HfFe2B2 (I4/mmm); MACE-MPA-0 (machine-learned potential); atomic volume 10 A^3/atom
ordered Mg0.8Zn0.2O (I4/m); TASK; computed offset of the lowest direct gap above the band gap from the TASK meta-GGA 0.77 eV
R-3m PtCoO2(11-20) on P-4m2 HgCdTe2(001) [zincblende (100)]; r2SCAN+rVV10; d_min (film–substrate) 2.45 Å; interface dipole potential step ΔV 0.32 eV
GaAl2N3 (Cc), C_{N} center, 4a position with (x, y, z) = (0.37, 0.41, 0.12); r2SCAN with HSE06 band edges; E(0/-) - E_VBM 1.76 eV; E_CBM - E(0/-) 2.80 eV
LiAg3Ru2O6 (C2/m); DFT (r2SCAN); nearest-neighbour bond length d(Ru–O) 1.99 Å; nearest-neighbour bond length d(Li–O) 2.09 Å; nearest-neighbour bond length d(Ag–O) 2.10 Å
LiHfIrSi (F-43m); SCAN+rVV10; computed E_g (direct) 2.510 eV
Sr2Ca2BiSbO (I4mm), at 300 kelvin; r2SCAN+rVV10; v_median of heat carriers along the axis of smallest κ 2.1 km/s; τ_median of heat carriers along the axis of smallest κ 42 ps
TiNb2Te4Se2 (R3m); r2SCAN+rVV10; total DOS at the Fermi energy calculated with SOC 0.47 per eV per atom